formula & symmetry & case & functional & remark & result \\
\hline
Zn₂Rb₂Cs₄O₅ & C2/m & - & r2SCAN shifted to the HSE06 gap & - & n(0) 1.81; ε∞ 3.28; n(589 nm) 1.87; Δn(λ → ∞) 0.063; birefringence value (Δn) at λ = 589 nm 0.086; Abbe no. 18 \\
NbFe2Pd9 & P4/mmm & - & r2SCAN & - & volume 14.7 Å^3/atom \\
NiPd2As2 & Ibam & - & r2SCAN & - & volume 15.3 Å^3/atom \\
Cu₂ScLaO₄ & P-3m1 & - & SevenNet-l3i5 (machine-learned potential) & without LO-TO splitting & top zone-centre optical mode 728 cm⁻¹ \\
HfSr₂SiO₆ & Fm-3m & - & r2SCAN, averaged at 300 K, over all directions & - & mean hole effective mass mh* 1.85 m_0 \\
Sc3As2Se & Immm & - & r2SCAN+rVV10 & - & heat of formation -1.75 eV/atom \\
PdLuAs & P-62m & - & r2SCAN + spin-orbit coupling & The undoped crystal's own electrons and holes change the coefficient by 10 μV/K or more up to 10²⁰ per cm³ at 300 K, up to 10²¹ at 600 K and up to 10²¹ at 900 K, and the second set's often at heavier doping and lower temperature too. Those values, of which some even have their sign reversed, hang on the overlap, and on giving electrons and holes the same relaxation time. r2SCAN can close a real gap. HSE06 gives these bands no gap & intrinsic thermopower at 300 K -7 uV/K; intrinsic thermopower at 600 K -1 uV/K; intrinsic thermopower at 900 K -3 uV/K \\
Mn2RhAuN & P4/mmm & - & r2SCAN & - & L* value 77; CIELAB a* -3; CIELAB b* (+ yellow, − blue) 1; C* value in CIELAB color space 3 \\
NiTb₆Br₁₀ & P-1 & - & r2SCAN+rVV10 & 4f levels left out & hull distance 0.0 meV/atom; crystallographic density Dx 5.84 g/cm3 \\
In₄CdP₄Se & R3m & Se_P defect, site 3a at 0 0 0.05 & r2SCAN+rVV10 with HSE06 band edges & further charges may be stable & E_CBM - E(+1/0) 0.01 eV \\
Rh₂Ba₂GeSi & P4mm & - & r2SCAN+rVV10 & - & hull distance 0.0 meV/atom; atomisation energy per atom 4.96 eV/atom; crystallographic density Dx 5.77 g/cm3 \\
Na4P3 & Cmcm & - & r2SCAN & - & heat of formation -0.51 eV/atom \\